1. VMo2B2 in P4/mbm: r²SCAN states at the Fermi level 0.49 per eV per atom
2. NiPt3Te8 in C2/m: r2SCAN+rVV10 states at the Fermi level 0.36 per eV per atom
3. Fe-Ni-Pd compound Fe4Ni7Pd in #2: r²SCAN states at the Fermi level 0.72 per eV per atom
4. Y-Co-Al compound YCoAl in #62: r²SCAN states at the Fermi level 0.69 per eV per atom
5. CaAg6Sn2 in P4/mmm: r²SCAN states at the Fermi level 0.27 per eV per atom
6. Ca-Pd-Zn compound Ca3Pd2Zn2 in #57: r²SCAN states at the Fermi level 0.47 per eV per atom
7. Cr3Rh in Pm-3n: r²SCAN states at the Fermi level 1.04 per eV per atom
8. Au-Ga-Bi compound Au2Ga2Bi in #139: r²SCAN states at the Fermi level 0.37 per eV per atom